r2SCAN meta-GGA run on cubic Zn3CuY4 (space group Im-3m) finished: unit cell volume (Z = 2) = 354.9 Å³, volume per atom = 22.18 Å³